First-principles data

Formula; Symmetry; System; Method; Remark; Result
tetragonal BaSr₂AlO₄F; I4/mcm; -1.6% biaxial strain in the (110) plane; HSE06 hybrid DFT; -; electron effective mass 1.09 m_e
NaAc3Mn2O9; P-3m1; -; r2SCAN+U; -; "Néel temperature 31 K; mean-field ordering temperature 59 K; Weiss constant θ -95 K; energy span of the magnon dispersion 9.9 meV; largest spin-wave velocity 5.2 km/s; minimum spin-wave velocity 2.5 km/s"
MoS₂(0001) (P6₃/mmc) on Si₃N₄(101̄0) (P31c); -; -; r2SCAN+rVV10; -; "ideal work of separation 0.668 J m⁻²; minimum interfacial distance 2.31 Å; interfacial dipole -0.958 eV"
rhombohedral Cs₂KZrF₆; R3̄; -; HSE06 hybrid DFT; -; largest unsigned sphere-projected magnetic moment among zirconium sites 0.39 Bohr magnetons
cubic V₆IrNi; Pm3̄; Mn on the Ni site, 1 in 4; PET-OMat-S (machine-learned potential); -; energy of substitution -0.16 eV
monoclinic Cu₂SiTe₃; Cc; -; r2SCAN+rVV10; -; "shear elastic modulus 29 GPa; Young's modulus (Y) 75 GPa"
monoclinic AuPS₂; Pm; sheet, 2 layers; HSE06+D3; -; cleavage energy Ecl 0.28 J m⁻²
monoclinic Sn₃GeS₄; Pm; -; r2SCAN+rVV10; -; excess energy of the non-polar reference phase over the polar crystal 241 meV atom⁻¹
monoclinic niobium dioxide; C2/m; at 600 K; r2SCAN meta-GGA; -; "κL 5.2 W/m-K; lattice thermal conductivity κ_pure of isotopically pure material 5.2 W/m-K; phonon thermal conductivity for a grain size of 100 nm 3.8 W/m-K; thermal diffusivity of the lattice 1.8 mm²/s; volumetric heat capacity at constant volume 2.83 MJ/(m³ K); anharmonic phonon line width in % of frequency (heat-capacity-weighted average) 2.9"
orthorhombic Hf₄Sn₂Bi₃Sb₃; Fmm2; -; BEEF-vdW; -; "electronic DOS in a window of about ±0.4 eV centered on the Fermi energy 0.427 states/eV per atom; Hf₂SnSb₃–Hf₂SnBi₃ mixing energy (P4̄m2 endmembers as reference) 31.90 meV atom⁻¹"
Sc₀.₅Ti₀.₅Pd₂In; Fm3̄m; random alloy; r2SCAN meta-GGA; -; "enthalpy of mixing -3.3 meV atom⁻¹; regular solution parameter Ω -0.052 eV per shared site; ρ 9.19 g/cc; V/V_Vegard − 1 0.0 %"
thallium(I) nitrate-III; Pnma; -; r2SCAN meta-GGA; -; "thallium electric field gradient (Vzz) 2.38 ×10²¹ V/m²; Tl-site field-gradient asymmetry parameter 0.74"
La2IrPt3Al4; P-4m2; -; r2SCAN meta-GGA; -; "temperature coefficient of resistivity at 300 K 0.36 % per K; 77 K resistivity 9.9 micro-ohm cm; 8 nm wire resistivity at 300 K along the best of three axes 55 micro-ohm cm; current-weighted electron mean free path at 300 K 3.2 nm; Drude lifetime τD at T = 300 K 6.1 fs; carrier thermal conductivity at 300 K according to the Wiedemann–Franz law 14 W/m-K"
ThNI; P4/nmm; C on N's site; HSE06 hybrid DFT; further charges may be stable; "E(3+/1−) - E_VBM 1.51 eV; E_CBM - E(3+/1−) 2.21 eV"
V(AsO4)F; P2/c; -; r2SCAN+U+rVV10; -; magnetic moment 0.00 μ_B/atom
WMo8; I4/mmm; neutral O interstitial, 27-atom cell; BEEF-vdW; -; electronic DOS in a window of about ±0.4 eV centered on the Fermi energy 0.673 states/eV per atom